Ba2CdSe3 [Pnma, no. 62] / r²SCAN+rVV10 and r²SCAN / Froehlich coupling parameter of the electron polaron 1.28 / Eb (electron polaron) 28 meV / electron-polaron mass m_pol 0.33 m_0 / Fröhlich α (holes) 2.35 / binding energy E_pol of a hole polaron 52 meV / polaron mass for holes 1.5 m_0
NbOBr2 [C2, no. 5] / r²SCAN+rVV10 and r²SCAN / Froehlich coupling parameter of the electron polaron 1.94 / Eb (electron polaron) 90 meV / electron-polaron mass m_pol 1.7 m_0 / Fröhlich α (holes) 5.31 / average energy of the polar longitudinal-optic modes 49 meV
K2Cu2ThS4 [C2/m] / r2SCAN / Froehlich coupling parameter of the electron polaron 2.16 / Eb (electron polaron) 69 meV / electron-polaron mass m_pol 1.7 m_0 / Fröhlich α (holes) 2.92 / binding energy E_pol of a hole polaron 92 meV / average energy of the polar longitudinal-optic modes 31 meV
NaSr3Be3(BO3)3F4 [R3m, no. 160] / r2SCAN / Froehlich coupling parameter of the electron polaron 3.61 / Eb (electron polaron) 195 meV / electron-polaron mass m_pol 1.2 m_0 / Fröhlich α (holes) 6.98 / average energy of the polar longitudinal-optic modes 51 meV